When Ba6Al4(B6O13)(B6O14)(BO3)2 (space group P-1, #2) is calculated with revPBE, the calculated bandgap energy is 4.6 eV.